Calculated properties

| Compound | Space group | Method | Result |
|---|---|---|---|
| Bi4Se3 | R-3m | WC | unit-cell volume (hexagonal axes, 21 atoms) 636.3 Å³ |
| NaIn2GaF6 | Fm-3m, No. 225 | r²SCAN | unit-cell volume (Z = 4) 591.6 Å³ |
| delafossite CuAlO2 | R-3m | HSE06 | unit-cell volume (hexagonal axes, Z = 3) 119.5 Å³ |
| Sr2PdZn | R3m, No. 160 | r2SCAN+rVV10 | unit-cell volume (hexagonal axes, Z = 3) 392.8 Å³ |
| K2U3Te4O18 | P-1, No. 2 | r²SCAN | unit-cell volume 432.8 Å³; number of formula units Z 1; volume per atom 16.03 Å³ |
| Fr2TlBiI6 | Fm-3m, No. 225 | r2SCAN+rVV10 | unit-cell volume 1984 Å³; number of formula units Z 4; volume per atom 49.59 Å³ |
| ReSnS2Te2 | Imm2, No. 44 | LAK | unit-cell volume 708.5 Å³; number of formula units Z 4 |
| CaNiAsN | P4/nmm | HSE03 | unit-cell volume 117.6 Å³; number of formula units Z 2 |
| HfZrSi2O8 | C2/m, No. 12 | GGA-PBEsol | unit-cell volume 315.1 Å³; number of formula units Z 2; volume per atom 13.13 Å³ |
| As2Se3 | Pnma, No. 62 | HSE06+D3 | unit-cell volume 457.0 Å³; number of atoms in the cell 20; volume per atom 22.85 Å³ |
| KCaWReO8 | I41/a, No. 88 | r²SCAN | unit-cell volume 1432 Å³; number of atoms in the cell 96 |
| BaSr3Li3AgAs4 | Cm, No. 8 | GGA-PBEsol | unit-cell volume 577.1 Å³; number of atoms in the cell 24 |